GeS2 [P21/c]
functional: r2SCAN+rVV10
mass density: 3.13 g/cc
energy relative to competing phases: 11 meV/atom
E_coh per atom: 3.79 eV atom⁻¹
experimental value: GeS2 (orthorhombic, Fdd2): density = 2.94 g/cm³ (287 K); GeS2 (phase not stated): cohesive energy = 3.63 eV per atom (heats of formation)

UFeSi [Pnma]
functional: r2SCAN
mass density: 10.77 g/cc
energy relative to competing phases: -2 meV/atom
E_coh per atom: 5.29 eV atom⁻¹
D(EF): 0.74 per eV per atom

SrInGeH [P3m1]
functional: r2SCAN+rVV10
mass density: 5.32 g/cc
energy relative to competing phases: 2 meV/atom
E_coh per atom: 3.26 eV atom⁻¹

La3Y2Pt3 [P63/mcm]
functional: r2SCAN
mass density: 9.28 g/cc
energy relative to competing phases: 30 meV/atom
E_coh per atom: 5.65 eV atom⁻¹
D(EF): 0.90 per eV per atom